Formula, Symmetry, experiment, Theory, Result
wolframite-type indium orthovanadate, P2/c, -, r²SCAN, "m*_DOS,e 3.91 m_0; lightest principal electron mass 1.66 m_0; m*e along the heaviest axis 8.03 m_0; vertical energy gap from the conduction band edge to the next band up 0.71 eV; valence-band DOS effective mass 2.13 m_0; lowest hole effective mass in any crystal direction 0.79 m_0"
LaCuSi, P-6m2, -, r²SCAN, electrical resistivity at 300 K 63.3 μΩ·cm
LuNi2 Laves phase, Fd-3m, -, r²SCAN, mean density of states in a window of roughly ±0.2 eV centred on EF 0.596 states/eV per atom; VRH shear modulus G 59.49 GPa; VRH Young's modulus 156.8 GPa; stiffness matrix element C11 201.8 GPa; stiffness matrix element C12 114.2 GPa; stiffness matrix element C44 73.01 GPa
Hg3GeF6, Cmmm, -, HSE, calculated Eg (direct) 2.37 eV
Pt5Gd2S8, P-4m2, -, r²SCAN, highest magnetic moment on any atom 6.96 Bohr magnetons; magnetization 0.00 T; min(E_non-FM) − EFM -2 meV per magnetic atom
AgGaSiSe4, I-4, -, "at 0 K, r2SCAN", largest component of the clamped Pockels tensor 4.56 pm/V; maximum n³r (clamped) 81.0 pm/V; n³r^S/ε in the optimum orientation (ε ∥ applied field) 8.64 pm/V
9R Li, R-3m, Li (Im-3m): Young's modulus = 11.8 GPa; Li (phase not stated): shear modulus = 4.24 GPa (83 K), MEAM (force field), VRH shear modulus G 5.41 GPa; VRH Young's modulus 14.32 GPa; stiffness matrix element C11 21.15 GPa; stiffness matrix element C12 11.51 GPa; stiffness matrix element C13 6.39 GPa; stiffness matrix element C33 30.96 GPa
MgLa5, Cmmm, -, isotropic Eliashberg theory in PBEsol, isotropic Eliashberg Tc 7.7 K